{"formula": "Au₃RhMg₄", "sg": "No. 123", "xc": "r2SCAN", "average imaginary part of the interband relative permittivity (800–2500 nm)": 47}
{"formula": "NiY₂", "sg": "No. 62", "xc": "r2SCAN", "average imaginary part of the interband relative permittivity (800–2500 nm)": 26}
{"formula": "BaAu2AlSe4", "sg": "I222", "xc": "r2SCAN+rVV10", "average imaginary part of the interband relative permittivity (800–2500 nm)": 5.8}
{"formula": "Pd₃Ca₂As₂", "sg": "No. 12", "xc": "r2SCAN", "average imaginary part of the interband relative permittivity (800–2500 nm)": 23}
{"formula": "TiTaCAs", "sg": "P-6m2", "xc": "r2SCAN", "average imaginary part of the interband relative permittivity (800–2500 nm)": 39}
{"formula": "InPt₃Mg₂", "sg": "No. 164", "xc": "r2SCAN", "average imaginary part of the interband relative permittivity (800–2500 nm)": 18}
{"formula": "RhNi₃Y₂As₄", "sg": "No. 115", "xc": "r2SCAN", "average imaginary part of the interband relative permittivity (800–2500 nm)": 37}
{"formula": "Rh₄Si₃As", "sg": "No. 6", "xc": "r2SCAN", "average imaginary part of the interband relative permittivity (800–2500 nm)": 7.7}